DFT results

Within r²SCAN, MgPbCdSnTe4 (P2/m) is found to have a unit cell volume of 244.4 Å³, a number of formula units Z of 1 and a volume per atom of 30.55 Å³.

YCu4P3 (P4/mmm) was studied in r²SCAN, where its unit cell volume (Z = 1) equals 116.3 Å³.